Computed values

Formula	Space group	Case	Theory	Result	expt.
double perovskite LiLa₂TaO₆	-	electrons in the conduction band	r2SCAN+SOC	thermopower S with 1e+18 carriers/cm³ at 900 K -787 uV/K; thermopower S with 1e+19 carriers/cm³ at 900 K -588 uV/K; thermopower S with 1e+20 carriers/cm³ at 900 K -390 uV/K; thermopower S with 1e+21 carriers/cm³ at 900 K -193 uV/K	-
BaGa₂Al	Pnma, #62	-	r2SCAN meta-GGA	Al 3p PDOS per atom integrated over occupied states 2.1; band center ε_3p − E_F of occupied Al states -3.24 eV	-
BeMn₈SiB₁₀O₂₄Te₂	P4̄, #81	(110) facet	r2SCAN+U	specific surface energy 1.06 J/m^2	-
epsilon-InSe	-	In 3d level, reference: indium, in space group 139	r2SCAN meta-GGA	binding energy with respect to the top of the valence band 444.45 eV; core-level binding energy shift 0.55 eV; ΔBE (initial-state contribution) -0.23 eV; BE shift due to core-hole screening 0.78 eV	-
Na₃Y₂USe₆	C2/m, #12	-	HSE06 hybrid DFT	calculated direct band gap 1.16 eV	-
NpAl2	Fd-3m	-	r2SCAN meta-GGA	calculated E_g (with SOC) 0.00 eV	band gap = 0 eV (MgCu2 type, metallic, no gap)
Ta3Sn	Cmcm	-	DFT (PBEsol)	calculated energy gap 0.00 eV	Ta3Sn (A15, Pm-3n): band gap = 0 eV (a metal, no gap)
LiAg₅F₈	C2, #5	-	r2SCAN meta-GGA	hole effective mass m_h* at 18° from [001] 4.5 mₑ; effective mass of holes in the b direction 5.7 mₑ; hole effective mass at 18° from the normal to the bc plane 11 mₑ	-
CoAs	Pnma, #62	Co 2p level, reference: CoTe2, in space group 164	r2SCAN meta-GGA	binding energy relative to the Fermi level 778.30 eV; core-level binding energy shift 0.24 eV; ΔBE (initial-state contribution) 0.42 eV; BE shift due to core-hole screening -0.18 eV	-
Tl₂AgSrBr₅	Cmc2₁, #36	-	r2SCAN+rVV10	volume per atom 31.9 Å^3/atom	-
AgZn2GaO4	I-42m	-	HSEsol	calculated direct gap E_g,dir 1.767 eV	-
CsCdVCl₆	C2, #5	-	r2SCAN+U+rVV10 shifted to the HSE06 gap	E_onset (direct absorption, α = 1/μm) 3.20 eV; calculated onset–gap separation (E_onset − E_gap) 0.14 eV; E_onset (direct absorption, α = 10/μm) 5.45 eV; direct contribution to the absorption coefficient at 589 nm 0.00 per μm; ideal solar cell efficiency η (thickness L = 0.5 μm, direct absorption) 0.6 %	-
NiAsO₃	P1, #1	-	DFT (HSE06)	HSE06 generalized Kohn–Sham gap underlying the G₀W₀ calculation 4.19 eV	-
Na₂CaUS₄	I4̄m2, #119	-	r2SCAN meta-GGA	m_h* (ab plane) 3.2 mₑ	-
Li2Zn2InGaP4	P3m1	-	HSE06 hybrid DFT	net magnetic moment μ 0.00 μ_B/atom	-
Sb₂Te₃	C2/m, #12	(201̄) facet, Te termination above Sb	r2SCAN+rVV10	displacement of surface tellurium atoms away from the middle of the slab 0.11 Å	-